crystal & space group & method & result \\
\hline
Ba5Zn6 intermetallic & P-6m2 & PET-OMat-S (machine-learned potential) & conventional cell volume 353.4 Å³; number of atoms in the cell 11 \\
SiO2 & C2 & MACE-MPA-0 (machine-learned potential) & cell volume (Z = 8) 421.0 Å³ \\
Ni4ZnIn intermetallic & C2/m & r2SCAN meta-GGA & volume of the conventional unit cell (12 atoms) 148.0 Å³ \\
NiIn2 intermetallic & I4/mcm & DFT (PBEsol) & cell volume 217.2 Å³; number of formula units Z 4; volume per atom 18.10 Å³ \\
thulium magnesium mercury sulfide (Tm4MgHgS8) & F-43m & MACE-MPA-0 (machine-learned potential) & volume of the unit cell (56 atoms) 1387 Å³ \\
ordered Zr0.25Ti0.75Se2 & C222 & DFT (PBE) & unit cell volume (24 atoms) 576.7 Å³; volume per atom 24.03 Å³ \\
sodium cobalt chloride (NaCoCl3) & Cmcm & MACE-MPA-0 (machine-learned potential) & cell volume 413.2 Å³; number of atoms in the cell 20; volume per atom 20.66 Å³ \\
Ca3Ni2Ga3 intermetallic & C2/m & r2SCAN meta-GGA & cell volume V (16 atoms) 335.3 Å³ \\